DFT results

At the rev-vdW-DF2 level, K2PtBr4 in P4/mmm shows a unit cell volume of 230.7 Å³ and a number of atoms in the cell of 7.
According to r2SCAN, SnTi3C in Pm-3m has a unit-cell volume of 75.67 Å³, a number of formula units Z of 1 and a volume per atom of 15.13 Å³.
According to MACE-MPA-0 (machine-learned potential), BaPbCaWO6 in I-4 has a cell volume of 302.0 Å³ and a number of atoms in the cell of 20.
According to Stillinger-Weber (force field), ZnCd5S5Se in P31m has a volume of the conventional unit cell (12 atoms) of 293.3 Å³.